First-principles data

compound & space group & theory & hole polaron level above the VBM [eV] & hole self-trapping energy [eV] \\
\hline
Cs2Sr2(CO3)3 & I213 & r²SCAN+rVV10 & 1.98 & 0.91 \\